Computed values

Compound & Symmetry & Functional & Remark & Result \\
\hline
ZnInAlTe3Se & P1, triclinic & r2SCAN and r2SCAN+rVV10 & signs depend on the cell's orientation & linear electro-optic coefficient r63 5.02 pm/V; linear electro-optic coefficient r41 4.07 pm/V; linear electro-optic coefficient r52 4.02 pm/V; linear electro-optic coefficient r23 -1.34 pm/V; linear electro-optic coefficient r42 -0.89 pm/V; linear electro-optic coefficient r43 -0.70 pm/V \\
Y3TaO7 & C2221, orthorhombic & r2SCAN meta-GGA & signs depend on the cell's orientation & linear electro-optic coefficient r41 0.72 pm/V; linear electro-optic coefficient r63 -0.59 pm/V; linear electro-optic coefficient r52 -0.02 pm/V \\
BaAg2HfS4 & I222, orthorhombic & r2SCAN and r2SCAN+rVV10 & signs depend on the cell's orientation & linear electro-optic coefficient r52 -4.92 pm/V; linear electro-optic coefficient r41 -3.74 pm/V; linear electro-optic coefficient r63 -3.58 pm/V \\
enargite-type Cu3PS4 & - & r2SCAN meta-GGA & signs depend on the cell's orientation & linear electro-optic coefficient r33 2.02 pm/V; linear electro-optic coefficient r23 -1.44 pm/V; linear electro-optic coefficient r42 -0.91 pm/V; linear electro-optic coefficient r51 -0.50 pm/V; linear electro-optic coefficient r13 -0.48 pm/V \\
ZnInGaSe3S & P1 & r2SCAN and r2SCAN+rVV10 & signs depend on the cell's orientation & linear electro-optic coefficient r43 -0.11 pm/V; linear electro-optic coefficient r23 0.09 pm/V; linear electro-optic coefficient r22 -0.08 pm/V; linear electro-optic coefficient r61 0.03 pm/V; linear electro-optic coefficient r42 0.01 pm/V; linear electro-optic coefficient r12 -0.01 pm/V \\
Ca4MgAl2Si3O14 & P1, triclinic & r2SCAN meta-GGA & signs depend on the cell's orientation & linear electro-optic coefficient r62 -0.33 pm/V; linear electro-optic coefficient r42 -0.31 pm/V; linear electro-optic coefficient r11 -0.29 pm/V; linear electro-optic coefficient r21 -0.28 pm/V; linear electro-optic coefficient r41 -0.21 pm/V; linear electro-optic coefficient r63 -0.18 pm/V \\
InGa3O6 & Cm, monoclinic & r2SCAN meta-GGA & signs depend on the cell's orientation & linear electro-optic coefficient r23 1.42 pm/V; linear electro-optic coefficient r42 1.37 pm/V; linear electro-optic coefficient r53 -1.22 pm/V; linear electro-optic coefficient r62 -0.18 pm/V \\
Zr3O3N2 & Cm, monoclinic & r2SCAN meta-GGA & signs depend on the cell's orientation & linear electro-optic coefficient r23 -2.30 pm/V; linear electro-optic coefficient r53 2.15 pm/V; linear electro-optic coefficient r31 1.51 pm/V; linear electro-optic coefficient r62 -1.45 pm/V; linear electro-optic coefficient r11 -1.34 pm/V; linear electro-optic coefficient r42 -1.33 pm/V \\